{"formula": "In5CsS8 (001) surface", "sg": "C2/m", "xc": "r2SCAN+rVV10", "surface energy [J/m2]": 0.45}
{"formula": "alpha-dirubidium telluride (110) surface", "sg": "Pnma", "case": "thickness t = 9.4 Å", "xc": "BEEF-vdW", "remark": "doubtful: it includes the strain energy of another functional's geometry", "surface energy [J/m2]": 0.23}
{"formula": "YMgZn2", "sg": "Fm-3m", "case": "(331) surface", "xc": "r2SCAN", "surface energy [J/m2]": 1.29}
{"formula": "La3Mn2N5", "sg": "Immm", "case": "(010) surface, 7.5 Å film", "xc": "r2SCAN", "remark": "not the ground state", "surface energy [J/m2]": 1.25}
{"formula": "MnN", "sg": "Pmmn", "case": "(010) surface, ending in N over Mn", "xc": "r2SCAN", "surface energy [J/m2]": 1.46}
{"formula": "ZnPd3Ca2 (0001) surface", "sg": "R-3m", "xc": "r2SCAN", "surface energy [J/m2]": 1.13}
{"formula": "NaCl-type tin monophosphide (110) surface", "case": "terminated by a half-occupied layer of SnP over SnP", "xc": "r2SCAN", "surface energy [J/m2]": 0.61}
{"formula": "half-Heusler CoMnSb (110) surface", "sg": "F-43m", "xc": "r2SCAN", "surface energy [J/m2]": 1.40}
{"formula": "RhMnTi2 (221) surface", "sg": "Fm-3m", "case": "nonmagnetic calculation", "xc": "r2SCAN", "surface energy [J/m2]": 2.95}
{"formula": "CoZr6As2 (11-20) surface", "sg": "P-62m", "case": "nonmagnetic calculation", "xc": "r2SCAN+rVV10", "surface energy [J/m2]": 1.88}
{"formula": "Ga4Ni4Ca3 (111) surface", "sg": "I-43m", "case": "nonmagnetic calculation", "xc": "r2SCAN", "surface energy [J/m2]": 1.31}
{"formula": "stannite copper zinc tin sulphide (101) surface", "case": "terminated by a half-occupied layer of Zn over S", "xc": "r2SCAN", "surface energy [J/m2]": 0.70}
{"formula": "Gd2Te3", "sg": "Pnma", "case": "(013) surface", "xc": "r2SCAN", "surface energy [J/m2]": 0.46}
{"formula": "Cd3Cs2S6 (111) surface", "sg": "C2/c", "xc": "r2SCAN+rVV10", "remark": "perhaps lowered by a distortion", "surface energy [J/m2]": 0.37}
{"formula": "Al5IrHf (112) surface", "sg": "P4/mmm", "xc": "r2SCAN", "surface energy [J/m2]": 1.47}
{"formula": "Mn2AgLaSr3O9 (11-20) surface", "sg": "P321", "xc": "r2SCAN+U", "remark": "may be polar", "surface energy [J/m2]": 0.99}
{"formula": "NiCoSi4 (100) surface", "sg": "P4/mmm", "case": "nonmagnetic calculation", "xc": "r2SCAN", "surface energy [J/m2]": 1.75}
{"formula": "ZrTi4N", "sg": "C2/c", "case": "(100) surface", "xc": "r2SCAN", "surface energy [J/m2]": 2.03}
{"formula": "Pb2BaF5I (100) surface", "sg": "P4/nmm", "case": "thickness t = 6.0 Å", "xc": "PBEsol", "surface energy [J/m2]": 0.45}
{"formula": "zinc-blende ZnPo (110) surface", "xc": "r2SCAN+rVV10", "surface energy [J/m2]": 0.36}
{"formula": "Ga6NiCe (102) surface", "sg": "P4/mmm", "xc": "r2SCAN", "surface energy [J/m2]": 0.98}
{"formula": "C3H4KN7O (100) surface", "sg": "P21", "case": "terminated by 2 H over CN (out of CH2N), a half-occupied layer of N4O2, C, 2 H (out of CH2N) and C", "xc": "r2SCAN+rVV10", "surface energy [J/m2]": 0.26}
{"formula": "wurtzite aluminium nitride (21-30) surface", "sg": "P63mc", "xc": "r2SCAN", "surface energy [J/m2]": 2.53}
{"formula": "Sn2Al3RhY3 (10-10) surface", "sg": "P-62m", "case": "thickness t = 6.2 Å", "xc": "r2SCAN+SOC", "remark": "doubtful: it includes the strain energy of another functional's geometry", "surface energy [J/m2]": 1.11}